Calculated properties

With PET-OMat-S (machine-learned potential), we obtain for trigonal TaTi2C2Si (P3m1) a cell volume V of 148.9 Å³ and a number of atoms in the cell of 12.
Calculations on orthorhombic Ti2GeO6 (Ibam) with r2SCAN yield a unit cell volume of 620.3 Å³ and a number of atoms in the cell of 36.
With r2SCAN, we obtain for Li2GeO3 (C2/m) a unit cell volume of 200.9 Å³, a number of atoms in the cell of 24 and a volume per atom of 8.370 Å³.
With r2SCAN, we obtain for hexagonal Ti3Ni3Pd (P6_3/m) a cell volume of 189.0 Å³, a number of formula units Z of 2 and a volume per atom of 13.50 Å³.